First-principles data

| formula | space group | theory | remark | result |
|---|---|---|---|---|
| Y3AlC3 | Pmma | r2SCAN + spin-orbit coupling | The undoped crystal's own electrons and holes change the coefficient by 10 μV/K or more up to 10²¹ per cm³ at 300 K, up to 10²¹ at 600 K and up to 10²¹ at 900 K, and the second set's often at heavier doping and lower temperature too. Those values, of which some even have their sign reversed, hang on the overlap, and on giving electrons and holes the same relaxation time. r2SCAN can close a real gap. HSE06 gives these bands no gap | intrinsic Seebeck coefficient along the a axis at 300 K 3 μV K⁻¹; intrinsic Seebeck coefficient along the a axis at 600 K -2 μV K⁻¹; intrinsic Seebeck coefficient along the a axis at 900 K -10 μV K⁻¹; intrinsic Sbb(300 K) -1 μV K⁻¹; intrinsic Sbb(600 K) 1 μV K⁻¹ |
| InSb2Se | C2/m | HSE06 + spin-orbit coupling | - | intrinsic Seebeck coefficient at 300 K 17 μV K⁻¹; intrinsic Seebeck coefficient at 600 K 25 μV K⁻¹; intrinsic Seebeck coefficient at 900 K 30 μV K⁻¹ |
| CrMgSr₂N₄ | Pmmn | r2SCAN + spin-orbit coupling | The undoped crystal's own electrons and holes change the coefficient by 10 μV/K or more up to 10¹⁸ per cm³ at 900 K, and the second set's often at heavier doping and lower temperature too. Those values hang on the gap, and on giving electrons and holes the same relaxation time. r2SCAN usually makes a gap too narrow. HSE06 gives these bands a gap of 1.97 eV | intrinsic Seebeck coefficient along the a axis at 600 K -670 μV K⁻¹; intrinsic Seebeck coefficient along the a axis at 900 K -420 μV K⁻¹; intrinsic Sbb(600 K) -242 μV K⁻¹; intrinsic Sbb(900 K) -181 μV K⁻¹; thermoelectric power of the undoped crystal parallel to the c axis at 600 K 580 μV K⁻¹; thermoelectric power of the undoped crystal parallel to the c axis at 900 K 464 μV K⁻¹ |
| Ru₃La₂Ge₅ | Ibam | r2SCAN + spin-orbit coupling | The undoped crystal's own electrons and holes change the coefficient by 10 μV/K or more up to 10²¹ per cm³ at 300 K, up to 10²¹ at 600 K and up to 10²¹ at 900 K, and the second set's often at heavier doping and lower temperature too. Those values hang on the overlap, and on giving electrons and holes the same relaxation time. HSE06 gives these bands no gap | intrinsic Seebeck coefficient along the a axis at 300 K 36 μV K⁻¹; intrinsic Seebeck coefficient along the a axis at 600 K 14 μV K⁻¹; intrinsic Seebeck coefficient along the a axis at 900 K 12 μV K⁻¹; intrinsic Sbb(300 K) 13 μV K⁻¹; intrinsic Sbb(600 K) 14 μV K⁻¹; intrinsic Sbb(900 K) 12 μV K⁻¹ |
| K₃BAs₂ | C2/c | r2SCAN + spin-orbit coupling | - | intrinsic Seebeck coefficient at 900 K -528 μV K⁻¹ |
| ordered W₀.₅Mo₀.₅Se₂ | P3̄m1 | HSE06 + spin-orbit coupling | - | intrinsic Seebeck coefficient at 900 K 33 μV K⁻¹ |
| Al₂CaSi₂ | P3̄m1 | r2SCAN + spin-orbit coupling | The undoped crystal's own electrons and holes change the coefficient by 10 μV/K or more up to 10²⁰ per cm³ at 300 K, up to 10²⁰ at 600 K and up to 10²¹ at 900 K, and the second set's often at heavier doping and lower temperature too. Those values, of which some even have their sign reversed, hang on the overlap, and on giving electrons and holes the same relaxation time. r2SCAN can close a real gap. HSE06 gives these bands no gap | intrinsic Seebeck coefficient at 300 K -25 μV K⁻¹; intrinsic Seebeck coefficient at 600 K -35 μV K⁻¹; intrinsic Seebeck coefficient at 900 K -40 μV K⁻¹ |
| MgBi₂Te₄ | R3̄m | r2SCAN + spin-orbit coupling | The undoped crystal's own electrons and holes change the coefficient by 10 μV/K or more up to 10¹⁸ per cm³ at 300 K, up to 10¹⁹ at 600 K and up to 10²⁰ at 900 K, and the second set's often at heavier doping and lower temperature too. Those values, of which some even have their sign reversed, hang on the gap, and on giving electrons and holes the same relaxation time. r2SCAN usually makes a gap too narrow. HSE06 gives these bands a gap of 0.16 eV | intrinsic Seebeck coefficient along the a axis at 300 K -107 μV K⁻¹; intrinsic Seebeck coefficient along the a axis at 600 K -88 μV K⁻¹; intrinsic Seebeck coefficient along the a axis at 900 K -76 μV K⁻¹; thermoelectric power of the undoped crystal parallel to the c axis at 300 K -10 μV K⁻¹; thermoelectric power of the undoped crystal parallel to the c axis at 600 K 4 μV K⁻¹ |
| PbInRh₃S₂ | R3̄m | r2SCAN + spin-orbit coupling | The undoped crystal's own electrons and holes change the coefficient by 10 μV/K or more up to 10²¹ per cm³ at 300 K, up to 10²¹ at 600 K and up to 10²¹ at 900 K, and the second set's often at heavier doping and lower temperature too. Those values, of which some even have their sign reversed, hang on the overlap, and on giving electrons and holes the same relaxation time. r2SCAN can close a real gap. HSE06 gives these bands no gap | intrinsic Seebeck coefficient along the a axis at 300 K -24 μV K⁻¹; intrinsic Seebeck coefficient along the a axis at 600 K -28 μV K⁻¹; intrinsic Seebeck coefficient along the a axis at 900 K -24 μV K⁻¹; thermoelectric power of the undoped crystal parallel to the c axis at 300 K 25 μV K⁻¹; thermoelectric power of the undoped crystal parallel to the c axis at 600 K 53 μV K⁻¹; thermoelectric power of the undoped crystal parallel to the c axis at 900 K 72 μV K⁻¹ |
| CdCu₂GeTe₂S₂ | C2 | r2SCAN + spin-orbit coupling | The undoped crystal's own electrons and holes change the coefficient by 10 μV/K or more up to 10¹⁸ per cm³ at 600 K and up to 10¹⁹ at 900 K, and the second set's often at heavier doping and lower temperature too. Those values, of which some even have their sign reversed, hang on the gap, and on giving electrons and holes the same relaxation time. r2SCAN usually makes a gap too narrow. HSE06 gives these bands a gap of 0.97 eV | intrinsic Seebeck coefficient at 300 K -396 μV K⁻¹; intrinsic Seebeck coefficient at 600 K -220 μV K⁻¹; intrinsic Seebeck coefficient at 900 K -151 μV K⁻¹ |
| ScB₂C₂ | Pbam | r2SCAN + spin-orbit coupling | The undoped crystal's own electrons and holes change the coefficient by 10 μV/K or more up to 10²¹ per cm³ at 300 K, up to 10²¹ at 600 K and up to 10²¹ at 900 K, and the second set's often at heavier doping and lower temperature too. Those values, of which some even have their sign reversed, hang on the overlap, and on giving electrons and holes the same relaxation time. r2SCAN can close a real gap | thermoelectric power of the undoped crystal parallel to the c axis at 300 K -4 μV K⁻¹; thermoelectric power of the undoped crystal parallel to the c axis at 600 K -7 μV K⁻¹; thermoelectric power of the undoped crystal parallel to the c axis at 900 K -10 μV K⁻¹ |
| InAsS | P2₁/m | HSE06 + spin-orbit coupling | - | Seebeck coeff. (intrinsic, 3rd most conductive direction, 300 K) -190 μV K⁻¹; Seebeck coeff. (intrinsic, 3rd most conductive direction, 600 K) -206 μV K⁻¹; Seebeck coeff. (intrinsic, 3rd most conductive direction, 900 K) -180 μV K⁻¹ |
| AlMg₁₄CuO₁₆ | P4/mmm | r2SCAN + spin-orbit coupling | The undoped crystal's own electrons and holes change the coefficient by 10 μV/K or more up to 10¹⁹ per cm³ at 900 K, and the second set's often at heavier doping and lower temperature too. Those values, of which some even have their sign reversed, hang on the gap, and on giving electrons and holes the same relaxation time. r2SCAN usually makes a gap too narrow. HSE06 gives these bands a gap of 2.36 eV | intrinsic Seebeck coefficient at 600 K -675 μV K⁻¹; intrinsic Seebeck coefficient at 900 K -468 μV K⁻¹ |
| Sr2CuInO3S | P4/nmm | r2SCAN + spin-orbit coupling | The undoped crystal's own electrons and holes change the coefficient by 10 μV/K or more up to 10¹⁸ per cm³ at 900 K, and the second set's often at heavier doping and lower temperature too. Those values hang on the gap, and on giving electrons and holes the same relaxation time. r2SCAN usually makes a gap too narrow. HSE06 gives these bands a gap of 2.00 eV | intrinsic Seebeck coefficient at 600 K -720 μV K⁻¹; intrinsic Seebeck coefficient at 900 K -491 μV K⁻¹ |
| Cd₂OTe | I4̄2d | r2SCAN + spin-orbit coupling | The undoped crystal's own electrons and holes change the coefficient by 10 μV/K or more up to 10²⁰ per cm³ at 300 K, up to 10²⁰ at 600 K and up to 10²¹ at 900 K, and the second set's often at heavier doping and lower temperature too. Those values, of which some even have their sign reversed, hang on the gap, and on giving electrons and holes the same relaxation time. r2SCAN usually makes a gap too narrow. HSE06 gives these bands a gap of 0.41 eV | intrinsic Seebeck coefficient along the a axis at 300 K -82 μV K⁻¹; intrinsic Seebeck coefficient along the a axis at 600 K -80 μV K⁻¹; intrinsic Seebeck coefficient along the a axis at 900 K -82 μV K⁻¹; thermoelectric power of the undoped crystal parallel to the c axis at 300 K -64 μV K⁻¹; thermoelectric power of the undoped crystal parallel to the c axis at 600 K -53 μV K⁻¹; thermoelectric power of the undoped crystal parallel to the c axis at 900 K -52 μV K⁻¹ |
| CuBi₂AgO₂Se₂ | P4̄m2 | r2SCAN + spin-orbit coupling | The undoped crystal's own electrons and holes change the coefficient by 10 μV/K or more up to 10¹⁹ per cm³ at 600 K and up to 10²⁰ at 900 K, and the second set's often at heavier doping and lower temperature too. Those values, of which some even have their sign reversed, hang on the gap, and on giving electrons and holes the same relaxation time. r2SCAN usually makes a gap too narrow. HSE06 gives these bands a gap of 0.83 eV | intrinsic Seebeck coefficient along the a axis at 300 K -275 μV K⁻¹; intrinsic Seebeck coefficient along the a axis at 600 K -185 μV K⁻¹; intrinsic Seebeck coefficient along the a axis at 900 K -156 μV K⁻¹; thermoelectric power of the undoped crystal parallel to the c axis at 300 K -265 μV K⁻¹; thermoelectric power of the undoped crystal parallel to the c axis at 600 K -105 μV K⁻¹; thermoelectric power of the undoped crystal parallel to the c axis at 900 K -42 μV K⁻¹ |
| AlBa₃Sb₃ | Cmce | r2SCAN + spin-orbit coupling | The undoped crystal's own electrons and holes change the coefficient by 10 μV/K or more up to 10¹⁸ per cm³ at 600 K and up to 10¹⁹ at 900 K, and the second set's often at heavier doping and lower temperature too. Those values hang on the gap, and on giving electrons and holes the same relaxation time. r2SCAN usually makes a gap too narrow. HSE06 gives these bands a gap of 0.80 eV | intrinsic Seebeck coefficient along the a axis at 300 K -522 μV K⁻¹; intrinsic Seebeck coefficient along the a axis at 600 K -230 μV K⁻¹; intrinsic Seebeck coefficient along the a axis at 900 K -152 μV K⁻¹; intrinsic Sbb(600 K) 50 μV K⁻¹ |
| ZnBa₂Sb₂ | Ibam | HSE06 + spin-orbit coupling | - | intrinsic Seebeck coefficient along the a axis at 300 K 593 μV K⁻¹; intrinsic Seebeck coefficient along the a axis at 600 K 289 μV K⁻¹; intrinsic Seebeck coefficient along the a axis at 900 K 169 μV K⁻¹; intrinsic Sbb(300 K) 75 μV K⁻¹; intrinsic Sbb(600 K) -63 μV K⁻¹; intrinsic Sbb(900 K) -110 μV K⁻¹ |
| Cu₂Bi₂O₂SeS | P4mm | r2SCAN + spin-orbit coupling | The undoped crystal's own electrons and holes change the coefficient by 10 μV/K or more up to 10¹⁸ per cm³ at 300 K, up to 10¹⁹ at 600 K and up to 10²⁰ at 900 K, and the second set's often at heavier doping and lower temperature too. Those values, of which some even have their sign reversed, hang on the gap, and on giving electrons and holes the same relaxation time. r2SCAN usually makes a gap too narrow. HSE06 gives these bands a gap of 0.82 eV | intrinsic Seebeck coefficient along the a axis at 300 K -224 μV K⁻¹; intrinsic Seebeck coefficient along the a axis at 600 K -164 μV K⁻¹; intrinsic Seebeck coefficient along the a axis at 900 K -145 μV K⁻¹; thermoelectric power of the undoped crystal parallel to the c axis at 300 K -348 μV K⁻¹; thermoelectric power of the undoped crystal parallel to the c axis at 600 K -146 μV K⁻¹; thermoelectric power of the undoped crystal parallel to the c axis at 900 K -123 μV K⁻¹ |
| mixed-valence perovskite AuCsBr₃ | - | HSE06 + spin-orbit coupling | - | intrinsic Seebeck coefficient at 600 K 1 μV K⁻¹; intrinsic Seebeck coefficient at 900 K 3 μV K⁻¹ |
| LaBiS3 | P21/m | r2SCAN + spin-orbit coupling | The undoped crystal's own electrons and holes change the coefficient by 10 μV/K or more up to 10¹⁸ per cm³ at 900 K, and the second set's often at heavier doping and lower temperature too. Those values hang on the gap, and on giving electrons and holes the same relaxation time. r2SCAN usually makes a gap too narrow. HSE06 gives these bands a gap of 1.32 eV | intrinsic Seebeck coefficient along the direction of highest electrical conductivity at 600 K -639 μV K⁻¹; intrinsic Seebeck coefficient along the direction of highest electrical conductivity at 900 K -443 μV K⁻¹; Seebeck coefficient α without doping (second most conductive axis, T = 600 K) 174 μV K⁻¹; Seebeck coefficient α without doping (second most conductive axis, T = 900 K) 278 μV K⁻¹; Seebeck coeff. (intrinsic, 3rd most conductive direction, 600 K) -71 μV K⁻¹; Seebeck coeff. (intrinsic, 3rd most conductive direction, 900 K) -50 μV K⁻¹ |
| SnZn₂GeN₄ | Pmn2₁ | r2SCAN + spin-orbit coupling | The undoped crystal's own electrons and holes change the coefficient by 10 μV/K or more up to 10¹⁸ per cm³ at 900 K, and the second set's often at heavier doping and lower temperature too. Those values hang on the gap, and on giving electrons and holes the same relaxation time. r2SCAN usually makes a gap too narrow. HSE06 gives these bands a gap of 1.94 eV | intrinsic Seebeck coefficient at 600 K -670 μV K⁻¹; intrinsic Seebeck coefficient at 900 K -454 μV K⁻¹ |
| Bi2SeS2 | R-3m | HSE06 + spin-orbit coupling | - | intrinsic Seebeck coefficient along the a axis at 300 K -684 μV K⁻¹; intrinsic Seebeck coefficient along the a axis at 600 K -335 μV K⁻¹; intrinsic Seebeck coefficient along the a axis at 900 K -230 μV K⁻¹; thermoelectric power of the undoped crystal parallel to the c axis at 600 K 424 μV K⁻¹; thermoelectric power of the undoped crystal parallel to the c axis at 900 K 441 μV K⁻¹ |
| AgBiP2S6 | P-1 | HSE06 + spin-orbit coupling | - | intrinsic Seebeck coefficient along the direction of highest electrical conductivity at 900 K -288 μV K⁻¹; Seebeck coefficient α without doping (second most conductive axis, T = 900 K) -730 μV K⁻¹; Seebeck coeff. (intrinsic, 3rd most conductive direction, 900 K) -226 μV K⁻¹ |